PdLa₂P₂ (P6₃/mmc)
functional: r²SCAN
sunlight absorbed by an opaque piece: 61 %
daylight through a 10 nm film: 39 %
width of hyperbolic range: 0.07 eV
mean interband ε2 from 800 to 2500 nm: 6.5

SnSr₅Ge₂ (I4/mcm)
functional: r²SCAN
sunlight absorbed by an opaque piece: 58 %
daylight through a 10 nm film: 24 %
width of hyperbolic range: 0.00 eV
mean interband ε2 from 800 to 2500 nm: 6.8

Ag₂Te (P2₁2₁2₁)
functional: r²SCAN
sunlight absorbed by an opaque piece: 58 %
daylight through a 10 nm film: 25 %
width of hyperbolic range: 0.00 eV
mean interband ε2 from 800 to 2500 nm: 4.1

VAs₂ (C2/m)
functional: r²SCAN
sunlight absorbed by an opaque piece: 49 %
daylight through a 10 nm film: 16 %
width of hyperbolic range: 0.00 eV
mean interband ε2 from 800 to 2500 nm: 19

AgDySi (P6̄2m)
functional: r²SCAN
sunlight absorbed by an opaque piece: 51 %
daylight through a 10 nm film: 25 %
width of hyperbolic range: 0.00 eV
mean interband ε2 from 800 to 2500 nm: 20

ordered Ba₀.₅Sr₀.₅Pt (Amm2)
functional: r²SCAN
sunlight absorbed by an opaque piece: 56 %
daylight through a 10 nm film: 35 %
width of hyperbolic range: 0.00 eV
mean interband ε2 from 800 to 2500 nm: 19

La₃SbP₂ (Immm)
functional: r2SCAN+rVV10
sunlight absorbed by an opaque piece: 64 %
daylight through a 10 nm film: 45 %
width of hyperbolic range: 0.00 eV
mean interband ε2 from 800 to 2500 nm: 9.8

Sc2CSe (P63/mmc)
functional: r²SCAN
sunlight absorbed by an opaque piece: 62 %
daylight through a 10 nm film: 32 %
width of hyperbolic range: 0.00 eV
mean interband ε2 from 800 to 2500 nm: 3.3

cubic antiperovskite SnBa₃O
functional: r2SCAN+rVV10
sunlight absorbed by an opaque piece: 62 %
daylight through a 10 nm film: 38 %
mean interband ε2 from 800 to 2500 nm: 11

PdSbF₆ (Fm3̄m)
functional: r²SCAN
sunlight absorbed by an opaque piece: 65 %
daylight through a 10 nm film: 94 %
mean interband ε2 from 800 to 2500 nm: 6.3

Zn₂AuCa₂P₃ (P6₃/mmc)
functional: r²SCAN
sunlight absorbed by an opaque piece: 66 %
daylight through a 10 nm film: 42 %
width of hyperbolic range: 0.00 eV
mean interband ε2 from 800 to 2500 nm: 2.2

OsAmRa₂O₆ (Fm3̄m)
functional: r²SCAN
sunlight absorbed by an opaque piece: 81 %
daylight through a 10 nm film: 87 %
mean interband ε2 from 800 to 2500 nm: 4.3